Calculations on conduction electrons in lead palladium bromide (Pb2PdBr6) in P2_1/c with HSE06 + SOC yield a peak thermoelectric power factor per relaxation time at 300 K of 8.7 ×10¹⁰ W/(m K² s), a peak thermoelectric power factor per relaxation time at 600 K of 9.0 ×10¹⁰ W/(m K² s) and a peak thermoelectric power factor per relaxation time at 900 K of 7.3 ×10¹⁰ W/(m K² s). With r2SCAN+rVV10, we obtain for potassium radium bromide (K6RaBr8) in Fm-3m a ΔEf of -2.03 eV/atom. Calculations on C6H8Be2F6N4 in C2/c with r2SCAN+rVV10 yield a bulk modulus K of 26 GPa. With r2SCAN+U, we obtain for Ce4O3Cl4 in Pmm2 an energy above hull (E_hull) of 0.0 meV/atom and a mass per unit volume of 5.51 g/cm³. With GLLB-SC, we obtain for ZrMoWO8 in Cm (remark: doubtful) a hole effective mass mh* harmonically averaged over directions of 2.531 m0. Calculations on the (110) surface of C16H6O8Zn2 in C2/c (ending in O over O and H) with r2SCAN+rVV10 yield an outward shift δz of outer O atoms with respect to mid-slab of -0.57 Å. As measured, GaSe (phase not stated) has a surface ionisation energy of 5.4 eV. Calculations on the (0001) surface of delta-GaSe in P63mc (ending in Se over Ga, from the bulk band edges) with HSE06 yield a valence band maximum below the vacuum level of 5.49 eV. With r2SCAN with HSE06 band edges, we obtain for tin incorporated on the bismuth sublattice (Sn_Bi) in calcium bismuth gallium oxide (Ca2BiGaO6) in P2_1/c (in equilibrium with the phases into which the crystal would decompose) (remark: further charges may be stable) a formation energy at the VBM for charge state +1 of 0.62 eV, a formation energy at the VBM for charge state 0 of 1.55 eV and a formation energy at the VBM for charge state -1 of 2.51 eV. With MACE-MPA-0 (machine-learned potential), we obtain for CsSrSb in P63/mmc a ΔEf of -0.67 eV/atom. Calculations on lanthanum cerium bromide (LaCeBr6) in P-6 with HSE06 yield a magnitude of the largest Ce magnetic moment within atomic spheres of 0.99 μ_B. Calculations on CaIrGa5 in P4/mmm with r2SCAN yield a Ca-site Vzz of -0.31 ×10²¹ V/m², a quadrupole asymmetry parameter for calcium of 0.00, a size of the Ca NMR quadrupolar coupling CQ of 0.311 MHz and a max. NQR freq. (Ca) of 0.067 MHz. With r2SCAN+U, we obtain for Cr3Sr5O12F in P2_1 a band gap pressure coefficient of -1.6 meV/GPa, a calculated change in band gap per unit volumetric strain of 0.13 eV, a calculated hydrostatic deformation potential of the lowest direct gap (dE/d ln V) of 0.10 eV, a logarithmic derivative of the magnetic moment with respect to volume of 0.15 and a hydrostatic bulk modulus of 77.1 GPa. Calculations on ScVO3 in R-3 with r2SCAN + SOC yield a net spin magnetization of 0.43 T. With LDA, we obtain for the (11-20) surface plane of palladium gold tin antimonide (PdAuSnSb) in P3m1 (4.2 Å film) an E_vac − EF of 4.38 eV. With r2SCAN+rVV10, we obtain for La2YTe4 in Imma a calculated bandgap of 0.00 eV. With r2SCAN+rVV10 shifted to the HSE06 gap, we obtain for cesium dysprosium erbium selenide (Cs2DyErSe4) in P-3m1 a refractive index extrapolated to infinite wavelength of 2.28, a high-frequency dielectric constant of 5.21, a refractive index at a wavelength of 589 nm of 2.42, a Δn(λ → ∞) of 0.061, a 589 nm birefringence of 0.085 and an Abbe number Vd of 12. With r2SCAN+rVV10, we obtain for the (1 5 1) surface plane of lanthanum mercury telluride (LaHg2Te) in Cmcm an E_vac − EF of 3.13 eV. Calculations on SrAu2F8 in I422 with r2SCAN yield a n (E ⊥ c) of 1.536 and a refractive index for polarisation parallel to the c-axis of 1.584. Calculations on conduction electrons in barium calcium palladium oxide (Ba3CaPdO6) in R-3c with HSE06 + SOC (remark: The electrons are so heavy that they may hop rather than move in bands, which the calculation assumes) yield a thermoelectric power (TEP) at 300 K with doping of 1e+18 per cubic centimetre of -758 μV K⁻¹, a thermoelectric power (TEP) at 300 K with doping of 1e+19 per cubic centimetre of -559 μV K⁻¹, a thermoelectric power (TEP) at 300 K with doping of 1e+20 per cubic centimetre of -362 μV K⁻¹ and a thermoelectric power (TEP) at 300 K with doping of 1e+21 per cubic centimetre of -171 μV K⁻¹. With r2SCAN, we obtain for barium copper silicide (Ba2CuSi) in Amm2 an average net Bader charge per Ba atom of 1.01 e, an average net Bader charge per Cu atom of -0.84 e and an average net Bader charge per Si atom of -1.19 e. With r2SCAN+rVV10, we obtain for barium magnesium bismuth antimonide (Ba2MgBiSb) in Cmc2_1 a shear elastic modulus of 17.4 GPa, a modulus of elasticity of 44.0 GPa, a lateral contraction ratio ν of 0.26, a mass per unit volume of 5.39 g/cm³, a hydrostatic bulk modulus of 30.0 GPa and a universal anisotropy factor AU of 0.87. With r2SCAN, we obtain for manganese gallium silicide (Mn5Ga2Si) in I4/mmm an on-site magnetic moment m_Ga of -0.11 μ_B and an on-site magnetic moment m_Si of -0.10 μ_B. With r2SCAN+U, we obtain for zinc chromium tantalum oxide (Zn2CrTa2O8) in P-1 a shear elastic modulus of 49.3 GPa, a modulus of elasticity of 131 GPa, a lateral contraction ratio ν of 0.33, a mass per unit volume of 7.48 g/cm³, a hydrostatic bulk modulus of 119 GPa and a universal anisotropy factor AU of 0.98. With r2SCAN, we obtain for Ba3Sr4Sn4 in Immm a shear elastic modulus of 15.4 GPa, a modulus of elasticity of 38.6 GPa, a lateral contraction ratio ν of 0.25, a mass per unit volume of 4.57 g/cm³, a hydrostatic bulk modulus of 25.8 GPa and a universal anisotropy factor AU of 0.73.